Computed values

Task: estimate the PBEsol result for CaBa₃S₄ [#51].
Answer: conventional cell volume 475.2 Å³, number of formula units Z 2 and volume per atom 29.70 Å³